Calculated properties

formula  space group  theory  result  experiment
MgCo3MnO8  C2  r2SCAN+U  modulus of rigidity (G) 67.0 GPa; Young's modulus of elasticity 169 GPa; negative ratio of transverse to axial strain 0.26; mass density 4.80 g/cm^3; bulk modulus (K) 100 GPa; universal anisotropy index A^U 3.3  -
Eu₂Zn₂As₃  C2/m  r²SCAN  modulus of rigidity (G) 36.9 GPa; Young's modulus of elasticity 91.6 GPa; negative ratio of transverse to axial strain 0.24; mass density 6.87 g/cm^3; bulk modulus (K) 58.2 GPa; universal anisotropy index A^U 0.36  -
Cs₂ZrCl₆  Fm-3m  r2SCAN+rVV10  modulus of rigidity (G) 8.2 GPa; Young's modulus of elasticity 21.0 GPa; negative ratio of transverse to axial strain 0.28; mass density 3.45 g/cm^3; bulk modulus (K) 15.6 GPa; universal anisotropy index A^U 0.41  density 3.33 g/cm³ (cubic)
IrPt₂Ge₄  C2/m  r²SCAN  modulus of rigidity (G) 72.3 GPa; Young's modulus of elasticity 187 GPa; negative ratio of transverse to axial strain 0.29; mass density 12.2 g/cm^3; bulk modulus (K) 143 GPa; universal anisotropy index A^U 0.91  -
ZnNiOS  P6₃mc  r²SCAN  modulus of rigidity (G) 45.3 GPa; Young's modulus of elasticity 120 GPa; negative ratio of transverse to axial strain 0.32; mass density 5.22 g/cm^3; bulk modulus (K) 113 GPa; universal anisotropy index A^U 0.30  -
Nd3Au3Sb4  I-43d  r2SCAN+rVV10  modulus of rigidity (G) 45.1 GPa; Young's modulus of elasticity 115 GPa; negative ratio of transverse to axial strain 0.28; mass density 9.95 g/cm^3; bulk modulus (K) 87.0 GPa; universal anisotropy index A^U 0.01  -
SrNb₈O₁₄  Pbam  r²SCAN  modulus of rigidity (G) 108 GPa; Young's modulus of elasticity 272 GPa  -
ScAu₂Ga  P6₃/mmc  r²SCAN  modulus of rigidity (G) 45.8 GPa; Young's modulus of elasticity 122 GPa; negative ratio of transverse to axial strain 0.34; mass density 11.5 g/cm^3; bulk modulus (K) 124 GPa; universal anisotropy index A^U 0.21  -
Li(C₂H₃N)(BF₄)  P2₁/c  r²SCAN  modulus of rigidity (G) 5 GPa; Young's modulus of elasticity 13 GPa  -
ScTaNi₂Sn₂  R3m  r²SCAN  modulus of rigidity (G) 81.3 GPa; Young's modulus of elasticity 202 GPa; negative ratio of transverse to axial strain 0.25; mass density 8.84 g/cm^3; bulk modulus (K) 132 GPa; universal anisotropy index A^U 0.02  -
W  Im-3m  r²SCAN  modulus of rigidity (G) 162 GPa; Young's modulus of elasticity 416 GPa  shear modulus 160.6 GPa (bcc), Young's modulus 411 GPa (bcc)
Sr₄CaO₅  R-3m  r²SCAN  modulus of rigidity (G) 62 GPa; Young's modulus of elasticity 154 GPa  -
Y2RhZn2  C2/c  r²SCAN  modulus of rigidity (G) 18.2 GPa; Young's modulus of elasticity 50.5 GPa; negative ratio of transverse to axial strain 0.39; mass density 6.67 g/cm^3; bulk modulus (K) 72.7 GPa; universal anisotropy index A^U 3.0  -
Sc2IrPd  Fm-3m  r²SCAN  modulus of rigidity (G) 48.7 GPa; Young's modulus of elasticity 132 GPa; negative ratio of transverse to axial strain 0.35; mass density 9.41 g/cm^3; bulk modulus (K) 149 GPa; universal anisotropy index A^U 0.40  -
ScMg₃Pd₁₂  P4/mmm  r²SCAN  modulus of rigidity (G) 44.8 GPa; Young's modulus of elasticity 122 GPa; negative ratio of transverse to axial strain 0.36; mass density 9.45 g/cm^3; bulk modulus (K) 147 GPa; universal anisotropy index A^U 1.8  -
LuScCr4Si4  C2/m  r²SCAN  modulus of rigidity (G) 64 GPa; Young's modulus of elasticity 159 GPa  -
Ho₂RhIn₈  P4/mmm  r²SCAN  modulus of rigidity (G) 33.8 GPa; Young's modulus of elasticity 87.8 GPa; negative ratio of transverse to axial strain 0.30; mass density 8.81 g/cm^3; bulk modulus (K) 72.5 GPa; universal anisotropy index A^U 0.04  -
FeCoSi  F-43m  r²SCAN  modulus of rigidity (G) 78 GPa; Young's modulus of elasticity 205 GPa  -
full-Heusler LiRhGa₂  -  r²SCAN  modulus of rigidity (G) 41.1 GPa; Young's modulus of elasticity 111 GPa; negative ratio of transverse to axial strain 0.35; mass density 7.64 g/cm^3; bulk modulus (K) 126 GPa; universal anisotropy index A^U 7.4  -
Ca2NiSi3  Fmmm  r²SCAN  modulus of rigidity (G) 52.1 GPa; Young's modulus of elasticity 127 GPa; negative ratio of transverse to axial strain 0.22; mass density 3.11 g/cm^3; bulk modulus (K) 72.1 GPa; universal anisotropy index A^U 0.57  -
ScMn2B4  Immm  r²SCAN  modulus of rigidity (G) 193 GPa; Young's modulus of elasticity 438 GPa; negative ratio of transverse to axial strain 0.14; mass density 5.12 g/cm^3; bulk modulus (K) 199 GPa; universal anisotropy index A^U 0.12  -
MgAg₄Zn₄  I4/mmm  r²SCAN  modulus of rigidity (G) 24.4 GPa; Young's modulus of elasticity 67.3 GPa; negative ratio of transverse to axial strain 0.38; mass density 8.30 g/cm^3; bulk modulus (K) 93.3 GPa; universal anisotropy index A^U 5.2  -
Nb₁₄FePt  P4/mmm  r²SCAN  modulus of rigidity (G) 61.2 GPa; Young's modulus of elasticity 165 GPa; negative ratio of transverse to axial strain 0.35; mass density 9.28 g/cm^3; bulk modulus (K) 182 GPa; universal anisotropy index A^U 0.21  -
V3CP  Cmcm  r²SCAN  modulus of rigidity (G) 127 GPa; Young's modulus of elasticity 323 GPa  -
TlCuSe  P4/nmm  r2SCAN+rVV10  modulus of rigidity (G) 7.4 GPa; Young's modulus of elasticity 20.8 GPa; negative ratio of transverse to axial strain 0.40; mass density 8.61 g/cm^3; bulk modulus (K) 35.4 GPa; universal anisotropy index A^U 4.2  -
pyrochlore Ca₂Ru₂O₇  -  r²SCAN  modulus of rigidity (G) 95.1 GPa; Young's modulus of elasticity 240 GPa; negative ratio of transverse to axial strain 0.26; mass density 4.94 g/cm^3; bulk modulus (K) 168 GPa; universal anisotropy index A^U 0.09  -
AlZr4N2S  P-6m2  r²SCAN  modulus of rigidity (G) 96.3 GPa; Young's modulus of elasticity 241 GPa; negative ratio of transverse to axial strain 0.25; mass density 5.98 g/cm^3; bulk modulus (K) 162 GPa; universal anisotropy index A^U 0.21  -
Ba₃Nb₅O₁₅  P4/mbm  r²SCAN  modulus of rigidity (G) 98.8 GPa; Young's modulus of elasticity 249 GPa; negative ratio of transverse to axial strain 0.26; mass density 5.82 g/cm^3; bulk modulus (K) 169 GPa; universal anisotropy index A^U 0.38  -
CsCu₃TiSe₄  P2  r²SCAN  modulus of rigidity (G) 13 GPa; Young's modulus of elasticity 34 GPa  -
Y₃Mg₃PdAg₂  P-62m  r²SCAN  modulus of rigidity (G) 17.9 GPa; Young's modulus of elasticity 49.2 GPa; negative ratio of transverse to axial strain 0.37; mass density 5.32 g/cm^3; bulk modulus (K) 65.5 GPa; universal anisotropy index A^U 0.99  -
Zr3InN  P4/mbm  r²SCAN  modulus of rigidity (G) 53.4 GPa; Young's modulus of elasticity 143 GPa; negative ratio of transverse to axial strain 0.34; mass density 7.28 g/cm^3; bulk modulus (K) 144 GPa; universal anisotropy index A^U 0.68  -
KPrO₂  R-3m  r²SCAN  modulus of rigidity (G) 44 GPa; Young's modulus of elasticity 110 GPa  -